Calculated properties

We ran r2SCAN on orthorhombic Hf3BN2 (Immm) and found that its largest B–ligand distance in the first coordination shell is 2.325 angstrom.
We ran HSE06+BSE on tetragonal VNbO5 (P4/nmm) and found that its lowest direct exciton binding energy is 0.747 eV.
We ran r2SCAN+rVV10 on BaYCuTe3 (Cmcm) and found that its root-mean-square displacement of Ba along one axis at 0 K is 0.043 angstrom, its root-mean-square displacement of Y along one axis at 0 K is 0.042 angstrom, its root-mean-square displacement of Cu along one axis at 0 K is 0.056 angstrom and its root-mean-square displacement of Te along one axis at 0 K is 0.040 angstrom.
We ran r2SCAN on tetragonal BaZn2Ga2N4 (P42/m) and found that its theoretical density is 6.53 g/cm³, its decomposition energy (negative if stable) is 47 meV atom⁻¹ and its E_coh per atom is 3.80 eV/atom.
When tetragonal Y2Pd4Ga3Al (P-4m2) is calculated with r2SCAN, the imaginary dielectric function ε2 (interband only) at 3 eV is 7.4 and the imaginary dielectric function ε2 (interband only) at 5 eV is 6.5.
When a neutral Ti vacancy (V_Ti) in antiferrodistortive strontium titanium oxide (Ti-rich) is calculated with r2SCAN, the change in net magnetisation is 0.0 μB.
We ran r2SCAN on a random mixed crystal of (Ga0.104Al0.896)2O3 (R-3c) and found that its formation energy is -3.17 eV/atom.
We ran HSE06 with spin–orbit coupling on monoclinic Sb2AsS2 (C2/m) and found that its intrinsic carrier concentration at 300 K is 7e+13 cm⁻³, its intrinsic carrier concentration at 600 K is 6.4e+16 cm⁻³ and its intrinsic carrier concentration at 900 K is 8.9e+17 cm⁻³.